DFT results

C₂₄H₂₀BNa (I4̄2m, #121) was studied in r2SCAN+rVV10, where its sodium electric field gradient (Vzz) equals -0.73 ×10²¹ V/m², its asymmetry parameter of the electric field gradient at Na equals 0.00, its magnitude of CQ(Na) equals 1.84 MHz, its Na NQR frequency ν_NQR (highest line) equals 0.921 MHz, its boron electric field gradient (Vzz) equals 0.089 ×10²¹ V/m² and its asymmetry parameter of the electric field gradient at B equals 0.00. Within r2SCAN meta-GGA, Ni₄RhPt₅ (P4/mmm, #123) is found to have a rhodium electric field gradient (Vzz) of -2.00 ×10²¹ V/m² and an asymmetry parameter of the electric field gradient at Rh of 0.00. RbLi₂Mg₂F₇ (I4/mmm, #139) was studied in r2SCAN meta-GGA, where its rubidium electric field gradient (Vzz) equals -1.67 ×10²¹ V/m², its asymmetry parameter of the electric field gradient at Rb equals 0.00, its magnitude of CQ(Rb) equals 5.38 MHz, its Rb NQR frequency ν_NQR (highest line) equals 2.69 MHz, its lithium electric field gradient (Vzz) equals 0.028 ×10²¹ V/m² and its asymmetry parameter of the electric field gradient at Li equals 0.00. Within r2SCAN meta-GGA, Ba₃PdIn₃Sn₂ (P6̄2m, #189) is found to have a barium electric field gradient (Vzz) of 5.81 ×10²¹ V/m², an asymmetry parameter of the electric field gradient at Ba of 0.08, a magnitude of CQ(Ba) of 33.2 MHz, a Ba NQR frequency ν_NQR (highest line) of 16.6 MHz, a palladium electric field gradient (Vzz) of -6.04 ×10²¹ V/m² and an asymmetry parameter of the electric field gradient at Pd of 0.00. LaCuGe₂ (Cmcm, #63) was studied in r2SCAN meta-GGA, where its lanthanum electric field gradient (Vzz) equals -3.03 ×10²¹ V/m², its asymmetry parameter of the electric field gradient at La equals 0.21, its magnitude of CQ(La) equals 15.1 MHz, its La NQR frequency ν_NQR (highest line) equals 3.22 MHz, its copper electric field gradient (Vzz) equals 0.15 ×10²¹ V/m² and its asymmetry parameter of the electric field gradient at Cu equals 0.98. SrLaAu₁₀ (Pmmm, #47) was studied in r2SCAN meta-GGA, where its strontium electric field gradient (Vzz) equals 6.25 ×10²¹ V/m², its asymmetry parameter of the electric field gradient at Sr equals 0.10, its magnitude of CQ(Sr) equals 46.1 MHz, its Sr NQR frequency ν_NQR (highest line) equals 7.68 MHz, its lanthanum electric field gradient (Vzz) equals 11.8 ×10²¹ V/m² and its asymmetry parameter of the electric field gradient at La equals 0.08. Within r2SCAN meta-GGA, LaCu2Ag (R-3m) is found to have a lanthanum electric field gradient (Vzz) of -4.07 ×10²¹ V/m², an asymmetry parameter of the electric field gradient at La of 0.00, a magnitude of CQ(La) of 20.3 MHz, a La NQR frequency ν_NQR (highest line) of 4.35 MHz, a copper electric field gradient (Vzz) of 7.02 ×10²¹ V/m² and an asymmetry parameter of the electric field gradient at Cu of 0.00. AgCd2(PO4)2 (P-1) was studied in r2SCAN meta-GGA, where its silver electric field gradient (Vzz) equals -1.60 ×10²¹ V/m², its asymmetry parameter of the electric field gradient at Ag equals 0.92, its cadmium electric field gradient (Vzz) equals 5.78 ×10²¹ V/m², its asymmetry parameter of the electric field gradient at Cd equals 0.95, its phosphorus electric field gradient (Vzz) equals -1.64 ×10²¹ V/m² and its asymmetry parameter of the electric field gradient at P equals 0.47. Within r2SCAN meta-GGA, MgRhSn₄ (I4/mcm, #140) is found to have a tin electric field gradient (Vzz) of -5.88 ×10²¹ V/m² and an asymmetry parameter of the electric field gradient at Sn of 0.62. Within r2SCAN+rVV10, AgTe₂ (Pa3̄, #205) is found to have a silver electric field gradient (Vzz) of 1.11 ×10²¹ V/m², an asymmetry parameter of the electric field gradient at Ag of 0.00, a tellurium electric field gradient (Vzz) of 47.2 ×10²¹ V/m² and an asymmetry parameter of the electric field gradient at Te of 0.00. Y₂Pt₄AlSn₃ (P4̄m2, #115) was studied in r2SCAN meta-GGA, where its yttrium electric field gradient (Vzz) equals 3.17 ×10²¹ V/m², its asymmetry parameter of the electric field gradient at Y equals 0.49, its aluminum electric field gradient (Vzz) equals -0.92 ×10²¹ V/m², its asymmetry parameter of the electric field gradient at Al equals 0.00, its magnitude of CQ(Al) equals 3.26 MHz and its Al NQR frequency ν_NQR (highest line) equals 0.979 MHz. Within r2SCAN+rVV10, Ba₂GdGaS₅ (P1̄, #2) is found to have a gadolinium electric field gradient (Vzz) of 6.02 ×10²¹ V/m², an asymmetry parameter of the electric field gradient at Gd of 0.40, a magnitude of CQ(Gd) of 185 MHz, a Gd NQR frequency ν_NQR (highest line) of 94.9 MHz, a gallium electric field gradient (Vzz) of 4.40 ×10²¹ V/m² and an asymmetry parameter of the electric field gradient at Ga of 0.93.